Computed values

crystal & symmetry & method & result \\
\hline
LiNbCo2H6 & Fm-3m & r²SCAN & unit-cell volume 270.8 Å³; number of atoms in the cell 40 \\
NiVP2 & P6_3/mmc & HSE06 & cell volume (8 atoms) 100.2 Å³; volume per atom 12.53 Å³ \\
CsBa2BrCl4 & I4/mcm & r²SCAN+rVV10 & volume of the conventional unit cell (32 atoms) 1080 Å³ \\
La5ZnSn3 & P6_3/mcm & r²SCAN & conventional cell volume 568.1 Å³; number of atoms in the cell 18 \\